- Be2 Mg1 S4 Zn1 in #111: PBEsol+U volume of the conventional unit cell 137.0 Å³, number of formula units Z 1
- NaCd in Fd-3m: DFT-r2SCAN unit cell volume (16 atoms) 383.2 Å³, volume per atom 23.95 Å³
- Gd1 Na1 O2 in #166: DFT-PBE cell volume V (hexagonal axes) 176.9 Å³, number of formula units Z 3
- RbAu5P2 in I4/mmm: DFT-r2SCAN volume of the conventional unit cell 483.8 Å³, number of atoms in the cell 16, volume per atom 30.24 Å³
- Ag1 B1 C4 N4 in #215: DFT-r2SCAN unit cell volume 189.5 Å³, number of atoms in the cell 10
- Hf1 Si1 Ta1 in #69: DFT-r2SCAN unit-cell volume 409.4 Å³, number of atoms in the cell 24
- Ta5 V3 in #123: PET-OMAD-S (machine-learned potential) unit cell volume (Z = 1) 127.3 Å³
- Ti4AuInN2 in P-6m2: DFT-PBEsol volume of the conventional unit cell (Z = 1) 108.2 Å³
- Ga1 La2 Ni1 O6 in #14: r2SCAN+U unit cell volume 233.6 Å³, number of formula units Z 2
- Mg3 Pd2 Sr1 in #191: DFT-r2SCAN unit-cell volume 131.8 Å³, number of atoms in the cell 6, volume per atom 21.96 Å³
- La2 O5 Sn1 in #55: PBEsol+D3 unit cell volume (16 atoms) 213.5 Å³, volume per atom 13.34 Å³
- MoAu7 in P-6m2: HSE12s volume of the unit cell (Z = 1) 137.9 Å³, volume per atom 17.24 Å³
- AgNiF3 in Pnma: DFT-r2SCAN volume of the unit cell (20 atoms) 240.8 Å³
- As5 Ga8 P3 in #160: DFT-PBEsol unit cell volume (hexagonal axes) 1040 Å³, number of formula units Z 3
- Bi5 O12 Y3 in #217: DFT-r2SCAN volume of the conventional unit cell (Z = 4) 1326 Å³
- half-Heusler ScPtSb: DFT-PBE cell volume (Z = 4) 261.1 Å³
- F2 O1 Re1 in #12: r2SCAN+rVV10 cell volume 217.6 Å³, number of formula units Z 4
- K in Im-3m: PET-OMAD-S (machine-learned potential) unit-cell volume (2 atoms) 140.9 Å³, volume per atom 70.47 Å³
- As3 Ga4 In1 Sb2 in #44: DFT-PBE cell volume (20 atoms) 547.3 Å³
- LiAgTa2S6 in R3: DFT-PBEsol volume of the conventional unit cell (hexagonal axes) 569.0 Å³, number of formula units Z 3, volume per atom 18.97 Å³
- Sr2SSe in R3m: SCAN unit cell volume (hexagonal axes) 351.3 Å³, number of formula units Z 3
- Xe in #229: r2SCAN+D3(BJ) unit-cell volume (2 atoms) 125.8 Å³, volume per atom 62.90 Å³
- Pt1 Sb1 Tb1 in #216: r2SCAN-L volume of the unit cell (Z = 4) 293.1 Å³
- Mn2Fe2Rh5Hg3 in Pmmm: DFT-r2SCAN unit cell volume (Z = 1) 193.1 Å³
- Fe1 In1 N1 Zn2 in #123: DFT-r2SCAN (remark: not the ground state; doubtful: the cell isn't fully relaxed) unit cell volume (5 atoms) 72.34 Å³
- Ni1 Pt2 V1 in #123: DFT-r2SCAN volume of the conventional unit cell (Z = 1) 54.48 Å³
- H1 Na1 Si2 in #156: DFT-r2SCAN unit-cell volume (Z = 1) 69.48 Å³
- wurtzite ZnS in P63mc: DFT-PBE conventional cell volume (Z = 2) 80.77 Å³
- F12 Li1 Na1 Sb2 in #166: PET-OMat-S (machine-learned potential) volume of the conventional unit cell (hexagonal axes) 827.9 Å³, number of atoms in the cell 48, volume per atom 17.25 Å³
- TlScTe2 in P4/mmm: DFT-PBEsol unit-cell volume 105.4 Å³, number of atoms in the cell 4
- Al5 In1 N6 in #8: MACE-MPA-0 (machine-learned potential) volume of the conventional unit cell 275.0 Å³, number of atoms in the cell 24
- Ca1 Ge1 O3 in #140: DFT-HSE06 volume of the conventional unit cell 206.8 Å³, number of formula units Z 4